Calculated properties

Sr₂HfTe₄ in Pbam by r2SCAN+rVV10 shifted to the HSE06 gap -> theoretical offset of the absorption onset above the band gap 0.42 eV, direct absorption edge (α = 10 μm⁻¹) 2.38 eV, direct-transition absorption coefficient α(589 nm) 5.5 per μm, ideal solar conversion efficiency of a 0.5 micron thick PV cell without phonon-assisted absorption 21.2 %
LaSeF in P6₃/mmc by r2SCAN shifted to the HSE06 gap -> theoretical offset of the absorption onset above the band gap 0.04 eV, direct absorption edge (α = 10 μm⁻¹) 3.72 eV, direct-transition absorption coefficient α(589 nm) 0.00 per μm, ideal solar conversion efficiency of a 0.5 micron thick PV cell without phonon-assisted absorption 9.1 %
Rb₂Sc₂US₆ in C2/m by r2SCAN+rVV10 shifted to the HSE06 gap -> theoretical offset of the absorption onset above the band gap 0.02 eV, direct-transition absorption coefficient α(589 nm) 0.00 per μm, ideal solar conversion efficiency of a 0.5 micron thick PV cell without phonon-assisted absorption 7.0 %
AgPuSe₂ in P4̄2₁m by r2SCAN+rVV10 shifted to the HSE06 gap -> theoretical offset of the absorption onset above the band gap 0.13 eV, direct absorption edge (α = 10 μm⁻¹) 2.10 eV, direct-transition absorption coefficient α(589 nm) 10 per μm, ideal solar conversion efficiency of a 0.5 micron thick PV cell without phonon-assisted absorption 25.5 %